Calculated properties

Formula  Symmetry  Method  Cell volume (hexagonal axes) [Å³]  Number of formula units Z
BiHgAs  #160  r2SCAN+rVV10  264.9  3